Calculated properties

## scheelite-type LuVO4 (I41/a)
DFT-r2SCAN results
volume of the unit cell (Z = 4): 271.4 Å³

## SnMgO$_2$ (P4mm)
DFT (LDA) results
volume of the unit cell (4 atoms): 66.53 Å³

## SnCd$_2$SiO$_6$ (Fm-3m)
DFT-PBEsol results
unit-cell volume: 433.0 Å³
number of formula units Z: 4

## CaPt2BiSb (P21/m)
PET-MAD-S 1.6 (machine-learned potential) results
volume of the unit cell (Z = 2): 237.7 Å³

## CeLi$_2$TeO$_6$ (R-3)
DFT-r2SCAN results
unit-cell volume (hexagonal axes, Z = 3): 355.8 Å³

## Ga$_2$NbTi (P4/mmm)
DFT-r2SCAN results
unit cell volume (4 atoms): 63.32 Å³

## Ba4Hf3SnO12 (P4/mmm)
SevenNet-l3i5 (machine-learned potential) results
unit cell volume: 296.2 Å³
number of atoms in the cell: 20

## Rh$_7$Co$_2$ (P-31m)
DFT-r2SCAN results
unit-cell volume: 119.5 Å³
number of formula units Z: 1
volume per atom: 13.28 Å³

## zinc-blende gallium arsenide (F-43m)
MS2 results
unit cell volume (8 atoms): 183.9 Å³
volume per atom: 22.99 Å³

## gadolinium arsenide (Fm-3m)
DFT-PBEsol results
conventional cell volume: 195.7 Å³
number of formula units Z: 4

## LiMnCuAl (F-43m)
DFT-r2SCAN results
unit cell volume: 212.5 Å³
number of atoms in the cell: 16

## B2 RuV
CHGNet 0.3.0 (machine-learned potential) results
unit cell volume (Z = 1): 27.35 Å³
volume per atom: 13.67 Å³